Calculated properties

Within r²SCAN+rVV10, Cs3Ca2InCl9 (P-3m1) is found to have an energy separation to the next valence band of the same spin of 2.97 eV.

Nb2Mg2CuO8(100) surface (C2/c) was studied in DFT-r2SCAN, where its surface ionization energy equals 6.6 eV.

Hf2Sn3S10 (P-3m1) (+1.8% shear strain between [11-20] and [0001]) was studied in MACE-MPA-0+D3(BJ) (machine-learned potential), where its lowest ω_opt(Γ) (< 0 if imaginary) equals 14.54 cm⁻¹.

Rh5Sc6Si (Cmmm) was studied in DFT-r2SCAN, where its mean Bader basin volume V_Bader of Sc equals 10.2 Å³, its mean Bader basin volume V_Bader of Rh equals 23.4 Å³ and its mean Bader basin volume V_Bader of Si equals 22.9 Å³.

hexagonal InGaO3(10-10) grown on orthorhombic SrGd2O4(100) was studied in r²SCAN+rVV10 with HSE06 band edges (remark: 4f levels left out), where its E_v(InGaO3) - E_v(SrGd2O4) equals -0.59 eV and its E_c(InGaO3) - E_c(SrGd2O4) equals -2.38 eV.

Within r²SCAN+rVV10, CsC6HO4Cl2·2H2O (P21/c) is found to have an average electron effective mass of 3.70 mₑ.

tetragonal zircon VBiO4 (I4_1/amd) (+1.6% biaxial strain in the (100) plane, other dimensions held) was studied in DFT-PBEsol (remark: doubtful), where its average electron effective mass equals 1.25 mₑ.

Within DFT-r2SCAN, Al2CuAgSe4 (I-42m) is found to have a lattice thermal conductivity along [001] at 300 K obtained by solving the BTE with r2SCAN force constants of 1.64 W/m-K.

Y3Ru2Zn9 (Immm) was studied in DFT-r2SCAN, where its mean Bader basin volume V_Bader of Y equals 15.8 Å³, its mean Bader basin volume V_Bader of Ru equals 20.4 Å³ and its mean Bader basin volume V_Bader of Zn equals 17.1 Å³.

Within r²SCAN+rVV10, Bi2Sn2RbCs (P3m1) is found to have an energy above the ground-state hull of 6 meV per atom, an atomisation energy per atom of 2.64 eV/atom, a crystallographic density D_x of 5.84 g/cc and a formation energy E_f calculated with spin–orbit coupling (SOC) of -0.356 eV/atom.

LaScO3 (R-3c) (on the lattice of LaAlO3) was studied in DFT-PBEsol, where its hole eff. mass (directional harmonic avg.) equals 0.762 mₑ.

Within DFT-r2SCAN, Ga6Ba2O11 (Pnnm) is found to have an electron DOS effective mass of 0.34 mₑ, an effective density of states in the conduction band at 300 K of 5e+18 cm^-3, a spacing of the two lowest CBs of 0.27 eV, a hole mass of 13 mₑ, a hole density-of-states effective mass of 11 mₑ and a 300 K effective density of valence-band states N_V of 9.1e+20 cm^-3.